DFT results

We ran r2SCAN on PaHfCo2 (space group I4/mmm) and found that its net moment per formula unit is 0.00 μB.
We ran r2SCAN on FeCoPd2 (space group Pmmm) (remark: another spin order may be lower) and found that its net moment per formula unit is 5.98 μB.
We ran r2SCAN on Li7Ti11O24 (space group C2/m) and found that its net moment per formula unit is 0.07 μB.
We ran r2SCAN+rVV10 on beta-RuP$_4$ (space group P-1) and found that its net moment per formula unit is 0.00 μB.
When orthorhombic MnRh$_6$Cd$_5$ (space group Cmmm) is calculated with r2SCAN (remark: another spin order may be lower), the net moment per formula unit is 4.47 μB.
When Sr4LaMn5O15 (space group C2/m) is calculated with r2SCAN+U, the net moment per formula unit is 0.00 μB.
When tetragonal Sc$_2$Sb (space group I4/mmm) is calculated with r2SCAN+rVV10, the net moment per formula unit is 1.3 μB.
We ran r2SCAN+rVV10 on trigonal CsNaAg$_2$Te$_2$ (space group P-3m1) and found that its net moment per formula unit is 0.00 μB.
We ran r2SCAN+U on tetragonal CrMoO$_4$ (space group P-42$_1$m) and found that its net moment per formula unit is 4.00 μB.
When triclinic Al$_2$HfTe$_5$ (space group P-1) is calculated with r2SCAN+rVV10, the net moment per formula unit is 0.00 μB.
When monoclinic LaCuMgFeO$_6$ (space group Pc) is calculated with r2SCAN, the net moment per formula unit is 0.00 μB.
When orthorhombic LiUZrS$_4$ (space group Imma) is calculated with r2SCAN, the net moment per formula unit is 2.95 μB.
We ran LDA on orthorhombic WIr$_2$ (space group Pnma) and found that its net moment per formula unit is 0.00 μB.
When hexagonal CeNiAs (space group P6$_3$/mmc) is calculated with MS2, the net moment per formula unit is 0.74 μB.
We ran r2SCAN on cubic Gd$_3$Ga$_5$O$_{12}$ (space group Ia-3d) (remark: other calculations of this phase find no net moment) and found that its net moment per formula unit is 21.0 μB.
We ran r2SCAN on orthorhombic CsLiCd$_2$Te$_3$ (space group Pmm2) and found that its net moment per formula unit is 0.00 μB.
When cubic Ag$_3$TaS$_4$ (space group P-43m) is calculated with r2SCAN, the net moment per formula unit is 0.00 μB.
We ran HSE06 on orthorhombic Fe$_3$B$_4$ (space group Immm) (remark: other calculations of this phase find no net moment) and found that its net moment per formula unit is 5.43 μB.
We ran r2SCAN+rVV10 on La2U2Se7 (space group Imm2) and found that its net moment per formula unit is 4.00 μB.
When VRuFe2 (space group P4/mmm) is calculated with PBEsol (remark: another spin order may be lower), the net moment per formula unit is 2.20 μB.
We ran r2SCAN on cubic double perovskite Ba$_2$ScTaO$_6$ and found that its net moment per formula unit is 0.00 μB.
We ran PBEsol+SOC on orthorhombic Co$_5$Pt (space group Cmmm) and found that its net moment per formula unit is 8.76 μB.
When VZn8 (space group I4/mmm) is calculated with PBEsol (remark: other calculations of this phase find no net moment), the net moment per formula unit is 1.03 μB.
When hexagonal MnMoF$_6$ (space group P6$_3$/mmc) is calculated with HSE06 (remark: another spin order may be lower), the net moment per formula unit is 7.00 μB.
When ZnSi7P2 (space group I-4m2) is calculated with HSE06, the net moment per formula unit is 0.00 μB.
When triclinic GdLu$_7$Mo$_{11}$O$_{44}$(SO$_4$) (space group P1) is calculated with r2SCAN (remark: the magnetic order is undecided), the net moment per formula unit is 7.00 μB.
We ran r2SCAN+rVV10 on tetragonal Tl$_2$ThCl$_6$ (space group I4/mmm) and found that its net moment per formula unit is 0.00 μB.
We ran r2SCAN on BeSiP2 (space group Pca21) and found that its net moment per formula unit is 0.00 μB.
We ran PBE on orthorhombic Cs$_2$Be$_3$S$_4$ (space group Ibam) and found that its net moment per formula unit is 0.00 μB.
When hexagonal UNiAl (space group P-62m) is calculated with r2SCAN, the net moment per formula unit is 0.00 μB.
We ran r2SCAN+rVV10 on CaLa2VO6 (space group R-3) and found that its net moment per formula unit is 1.0 μB.
When orthorhombic Fe$_5$Co$_6$Ga (space group Immm) is calculated with r2SCAN, the net moment per formula unit is 24.87 μB.